| compound | space group | system | measured | theory | remark | result |
|---|---|---|---|---|---|---|
| Zn$_{2}$FeTa$_{2}$O$_{8}$ | C2/c | - | - | r2SCAN+U | - | main component V$_{zz}$ of the EFG tensor at Zn 6.79 ×10²¹ V/m²; asymmetry parameter η of the Zn EFG tensor 0.33; magnitude of C$_{Q}$(Zn) 20.0 MHz; highest ν$_{NQR}$(Zn) 5.88 MHz; main component V$_{zz}$ of the EFG tensor at Fe 16.6 ×10²¹ V/m²; asymmetry parameter η of the Fe EFG tensor 0.04 |
| Cs$_{3}$IrBr$_{7}$ | P4/mbm | - | - | r2SCAN+rVV10 | - | atomic volume 36.0 A^3/atom |
| Sr$_{3}$Ag$_{4}$Sn$_{4}$ | Immm | - | - | r2SCAN | - | volume-normalised absorption cross-section of a small spherical particle in water over 400–700 nm 21 μm²/μm³; volume-normalised absorption cross-section of a small spherical particle in water over 700–1350 nm 11 μm²/μm³ |
| Fe$_{3}$Ni | P4/mmm | - | - | r2SCAN | - | density of electronic states at ε$_{F}$ 0.56 per eV per atom |
| P212121 As2O5(110) on Cmce P(010) | - | - | - | r2SCAN+rVV10 | - | W$_{sep}$ 0.37 J m-2; minimum distance across the interface d$_{min}$ 1.62 angstrom; interface dipole potential 1.69 eV |
| Se$_{2}$F | C2/m | - | - | rVV10 | without LO-TO splitting | highest phonon wavenumber at q = 0 (without LO–TO splitting) 307 1/cm |
| Ba$_{5}$P$_{2}$O$_{2}$ | Ima2 | V$_{\mathrm{P}}$ defect | - | HSE06 | further charges may be stable | triple donor level (+3/+2) above E$_{v}$ 0.09 eV; triple donor level (+3/+2) below E$_{c}$ 1.78 eV; double donor level (+2/+1) above E$_{v}$ 0.94 eV; double donor level (+2/+1) below E$_{c}$ 0.93 eV; donor level (+1/0) above E$_{v}$ 1.61 eV; donor level (+1/0) below E$_{c}$ 0.26 eV |
| Zr2Zn3Al | Pmm2 | - | - | r2SCAN | - | volume-normalised absorption cross-section of a small spherical particle in water over 400–700 nm 15 μm²/μm³; volume-normalised absorption cross-section of a small spherical particle in water over 700–1350 nm 5.7 μm²/μm³ |
| amorphous Al$_{0.74}$Si$_{0.26}$O$_{1.63}$ | - | - | - | r2SCAN+rVV10 | a learned potential made the glass | average Al Born effective charge Z* 2.76 e; average O Born effective charge Z* -1.76 e; average Si Born effective charge Z* 3.15 e |
| monoclinic CsSnCl3 | P21/c | - | - | r2SCAN+rVV10 | - | root-mean-square displacement of chlorine atoms along a at 298 K 0.215 angstrom; √⟨u_b²⟩ of Cl at 298 K 0.205 angstrom; rms displacement of Cl along c at 298 K 0.210 angstrom |
| Cs$_{3}$Bi$_{2}$I$_{6}$Br$_{3}$ | P$\bar{3}$m1 | - | optical gap = 2.05 eV | HSE06 | - | calculated bandgap energy 2.52 eV |
| TcOs | P$\bar{6}$m2 | - | - | r2SCAN | - | λ$_{dip}$ (reflectance) 670 nm; minimum reflectance of the dip 54 % |
| V$_{4}$GaAsN$_{2}$ | P$\bar{6}$m2 | - | - | r2SCAN | - | ΔE$_{f}$ -0.84 eV per atom |
| SrGaSi | I4$_{1}$md | C$_{\mathrm{i}}^{×}$ defect, cell size N$_{atoms}$ = 30 | - | HSE06 | - | electronic DOS in a window of about ±0.4 eV centered on the Fermi energy 0.307 states/eV per atom |
| wurtzite indium monophosphide | - | In$_{\mathrm{P}}$ defect, under the most favorable growth conditions for the defect | - | r2SCAN+rVV10 with HSE06 band edges | - | ΔE$_{f}$(q = +4) with the Fermi energy at the VBM 2.03 eV; ΔE$_{f}$(q = +3) with the Fermi energy at the VBM 1.71 eV; ΔE$_{f}$(q = +2) with the Fermi energy at the VBM 1.56 eV; ΔE$_{f}$(q = +1) with the Fermi energy at the VBM 1.70 eV; ΔE$_{f}$(q = 0) with the Fermi energy at the VBM 2.25 eV; ΔE$_{f}$(q = -1) with the Fermi energy at the VBM 3.13 eV |
| Ti$_{2}$AgZn$_{3}$ | P4/mmm | - | - | r2SCAN | - | density of electronic states at ε$_{F}$ 0.43 per eV per atom |
| amorphous O-Si-N (36.4 at.% Si and 18.2 at.% N, balance O) | - | Zr$_{\mathrm{Si}}$ defect, averaged over sites | - | HSE06 | this method missed its lab check in oxides; a learned potential made the glass; HSE06 spreads holes too much in silica; often inside a band | E$_{t}$ − E$_{V}$, vertical transition 0 → -1 5.93 eV; vertical transition level (0 → -1), depth below the conduction band minimum -0.51 eV |
| C$_{8}$H$_{14}$INO$_{2}$Si | P2$_{1}$ | - | - | r2SCAN+rVV10 shifted to the HSE06 gap | - | static refractive index n(0) 1.71; high-frequency dielectric constant ε$_{∞}$ 2.93; index of refraction n for 589 nm light 1.74; Δn(λ → ∞) 0.134; refractive-index anisotropy at 589 nm 0.149; V$_{d}$ 30 |
| Sc$_{4}$MgO | C2/c | - | - | r2SCAN | - | calculated bandgap energy 0.00 eV |
| Ag$_{2}$Zn$_{2}$O$_{5}$ | P4$_{2}$mc | - | - | r2SCAN | - | ΔE$_{f}$ -0.63 eV per atom |
| LiNb$_{2}$B$_{6}$ | P6/mmm | - | - | r2SCAN | - | calculated bandgap energy 0.00 eV |
| CaY$_{2}$Ag$_{3}$ | P4/mmm | - | - | r2SCAN | - | real part ε$_{1}$ of the complex permittivity for 633 nm light -4.2; imaginary part of the relative permittivity at 633 nm 4.7 |
| NaLi$_{2}$In$_{6}$ | Immm | - | - | r2SCAN | - | density of electronic states at ε$_{F}$ 0.25 per eV per atom |
| ordered BaMg$_{0.2}$Zn$_{0.8}$ | P4/mmm | - | - | r2SCAN | - | reflectance at 450 nm 60 %; reflectance at 550 nm 60 %; reflectance at 633 nm 52 %; reflectance at 650 nm 51 % |
| Ba$_{2}$CaF$_{8}$ | C2/m | - | - | r2SCAN | - | barium 5d density of states at the Fermi energy per eV per barium atom 0.004; calcium 3d density of states at the Fermi energy per eV per calcium atom 0.003; fluorine 2p density of states at the Fermi energy per eV per fluorine atom 0.16 |
| theta-Ni2Si | P63/mmc | - | - | r2SCAN | metallic, and in good metals electrons carry most of the heat | B/G ratio 3.35; speed of longitudinal sound waves 6.49 km s⁻¹; v$_{t}$ 3.00 km s⁻¹; average sound velocity 3.38 km s⁻¹; Debye temp. 457 K; minimum lattice thermal conductivity 1.4 W/(m·K) |
| Cs2NaCrCl6 | Fm-3m | - | - | HSE06 | the magnetic order is undecided | maximum local moment m$_{max}$ 2.77 μB; magnetic polarization J 0.00 T; E(lowest non-FM order) − E(FM) -1 meV per magnetic atom |
| Tl$_{4}$GeS$_{4}$ | Cc | - | - | r2SCAN+rVV10 | - | B/G ratio 3.40; speed of longitudinal sound waves 2.17 km s⁻¹; v$_{t}$ 1.00 km s⁻¹; average sound velocity 1.12 km s⁻¹; Debye temp. 111 K; minimum lattice thermal conductivity 0.26 W/(m·K) |
| Sc$_{6}$Fe$_{2}$In | Immm | - | - | r2SCAN | - | scandium 3d density of states at the Fermi energy per eV per scandium atom 0.81; iron 3d density of states at the Fermi energy per eV per iron atom 0.57; indium 5s density of states at the Fermi energy per eV per indium atom 0.020; indium 5p density of states at the Fermi energy per eV per indium atom 0.25 |
| Ag3AuInSn | P3m1 | - | - | HSE06 | - | atomic volume 19.8 A^3/atom |
| InAsO4·H2O | P-1 | - | - | r2SCAN | - | stiffness matrix element C$_{11}$ 93.9 GPa; stiffness matrix element C$_{12}$ 34.3 GPa; stiffness matrix element C$_{13}$ -2.1 GPa; stiffness matrix element C$_{22}$ 155 GPa; stiffness matrix element C$_{23}$ 25.7 GPa; stiffness matrix element C$_{33}$ 128 GPa |
| Sr$_{2}$Pt$_{7}$AlAs$_{3}$ | I$\bar{4}$m2 | - | - | r2SCAN | - | bandwidth of hyperbolic dispersion 0.00 eV; mean imaginary part of the interband dielectric function from 800 to 2500 nm 37 |